DFT results

compound, space group, method, remark, enthalpy of mixing ΔH_mix from the Pna21 end members MgSiAs₂ and ZnSiAs₂ [meV per atom]
As4 Mg1 Si2 Zn1, "Pc, monoclinic", HSE, doubtful: it includes the strain energy of another functional's geometry, 7.684